DFT results

| formula | symmetry | theory | result |
|---|---|---|---|
| Sn2GeSiTe8 | Pmmm | PET-OMAD-S (machine-learned potential) | unit cell volume (12 atoms) 382.8 Å³ |
| normal spinel MgGa2O4 | - | DFT-PBEsol | unit cell volume 585.4 Å³; number of formula units Z 8 |
| rutile TiO2 | P42/mnm | PET-MAD-S 1.6 (machine-learned potential) | unit cell volume (Z = 2) 62.41 Å³; volume per atom 10.40 Å³ |
| Mo5Te7Se3 | Cm | r2SCAN+rVV10 | unit cell volume 731.7 Å³; number of formula units Z 2 |